First-principles data

Pt8SrBa3Ge2Sb6 [Fmm2, orthorhombic] was studied in SevenNet-l3i5 (machine-learned potential), where its unit-cell volume (80 atoms) equals 1917 Å³.